DFT results

## YBi(AsO4)2 (I-4m2, #119)
r2SCAN results
bulk over shear modulus: 2.73
longitudinal sound speed: 5.77 km/s
transverse sound speed: 2.86 km/s
mean sound speed: 3.21 km/s
Debye temperature: 400 K
minimum lattice thermal conductivity: 1.1 W/(m K)

## Y3GeS2 (P-3m1)
r2SCAN results
net magnetic moment: 0.00 μB per atom

## Cd4OS3 (I-42m, #121), (110) surface
r2SCAN results
surface energy: 0.52 J/m²

## Ti2VB4C (R-3m, #166)
r2SCAN results
formation energy: -0.94 eV per atom

## Ca2ZnP2 (Cmc2_1, #36)
r2SCAN results
remark: without LO-TO splitting
highest zone-center phonon frequency: 302 cm⁻¹

## orthorhombic CsReO4
r2SCAN results
mean Bader charge (Cs): 0.93 e
mean Bader charge (Re): 2.91 e
mean Bader charge (O): -0.96 e

## BaB2Se6 (Cmce), Cl on Se's site, site 16g at 0.21 0.19 0.59, in the growth that favours it most
r²SCAN with HSE06 band edges results
formation energy with Fermi level in mid gap: 1.45 eV

## Mg3GaN3 (Cc, #9)
r2SCAN results
shear modulus: 68 GPa
Young's modulus: 172 GPa